Computed values

When cubic titanium dioxide (space group Fm-3m) is calculated with GFN1-xTB (tight binding), the conventional cell volume is 108.6 Å³ and the number of formula units Z is 4.

We ran r²SCAN on Ca2InVO6 (space group P4/mmm) and found that its conventional cell volume (10 atoms) is 123.8 Å³.